Q: What does r2SCAN give for the boron interstitial (B<sub>i</sub>) in hcp nickel?
A: The E<sub>b</sub> of one added B atom is -0.31 eV, the ΔV on adding one B atom is 8.4 Å3 and the change in total magnetization of the cell upon insertion of one B atom is -2.09 Bohr magnetons.